Simulation summary

B5AlSb6 (P3m1) was studied in GGA-PBEsol, where its volume of the unit cell equals 232.3 Å³ and its number of atoms in the cell equals 12.
Within GGA-PBEsol, Y3GaN4 (P-43m, No. 215) is found to have a unit cell volume of 129.2 Å³, a number of atoms in the cell of 8 and a volume per atom of 16.16 Å³.